Computed values

- Ba4AuGa (space group P4/mmm): DFT-HSE06 modulus of rigidity (Hill average) 9.41 GPa, VRH Young's modulus 23.47 GPa, single-crystal elastic constant C11 38.72 GPa, single-crystal elastic constant C12 8.10 GPa, single-crystal elastic constant C13 7.85 GPa, single-crystal elastic constant C33 20.12 GPa
- manganese platinum germanide (MnPtGe) (space group P6_3/mmc): SevenNet-l3i5 (machine-learned potential) modulus of rigidity (Hill average) 13.64 GPa, VRH Young's modulus 39.27 GPa, single-crystal elastic constant C11 173.2 GPa, single-crystal elastic constant C12 159.5 GPa, single-crystal elastic constant C13 78.83 GPa, single-crystal elastic constant C33 100.1 GPa
- LaHBr2 (space group R3m): PET-MAD-S 1.6+D3(BJ) (machine-learned potential) modulus of rigidity (Hill average) 14.21 GPa, VRH Young's modulus 35.61 GPa, single-crystal elastic constant C11 77.29 GPa, single-crystal elastic constant C12 18.57 GPa, single-crystal elastic constant C13 9.12 GPa, single-crystal elastic constant C33 24.08 GPa
- HgZnCd3Se4Te (space group Cm): MACE-MPA-0 (machine-learned potential) modulus of rigidity (Hill average) 14.58 GPa, VRH Young's modulus 39.03 GPa, highest zone-center phonon frequency of the computed cell 188.8 cm-1, mixing enthalpy with respect to Cm Cd3Hg2Se4Te and Cm Cd3Zn2Se4Te 5.556 meV/atom, Poisson's ratio (Voigt–Reuss–Hill average) 0.338, longitudinal acoustic velocity (polycrystalline average) 3.220 km/s